crystal  symmetry  system  theory  magnetization M [μB per atom]  experiment
orthorhombic Cs₂RbTa₃O₆(BO₃)₂  Amm2  -  r²SCAN  0.00  -
rhombohedral ordered ZnTe₀.₂₅S₀.₇₅  R3m  -  r2SCAN+rVV10  0.00  -
trigonal BaCo₂Cl₆  P3̄1m  -  rSCAN  0.67  -
monoclinic Sc₅NCl₈  C2/m  -  r²SCAN  0.02  -
monoclinic Tl₂Y₂PaSe₆  C2/m  -  r2SCAN+rVV10  0.09  -
LiSiB  P63mc  -  r²SCAN  0.00  -
tetragonal CaMg₁₄FeO₁₆  P4/mmm  -  r2SCAN+U  0.00  -
cubic Co₁₇Al₁₅  Fm3̄m  -  r²SCAN  0.00  -
Sc2TiInO  P4/mmm  on the lattice of Sc2TiAlO  r2SCAN+D3(BJ)  0.24  -
monoclinic AcTh₃Ru₄  P2₁/m  -  r²SCAN  0.00  -
tetragonal KNaSr₄Ti₄Ta₂N₁₂  P4/nmm  -  r²SCAN  0.00  -
half-Heusler MnNiSb  -  -  B3LYP  1.36  saturation moment per atom = 1.33 μB (C1_b half-Heusler)
hexagonal Y₃Al₅Si  P6̄2m  -  GGA-PBEsol  0.00  -
triclinic Sr₅Pa₅O₁₈  P1̄  -  r²SCAN  0.04  -
tetragonal YScP  I4/mmm  -  r²SCAN  0.38  -
tetragonal Mg₂Ru₃Al₂  I4/mmm  -  r²SCAN  0.00  -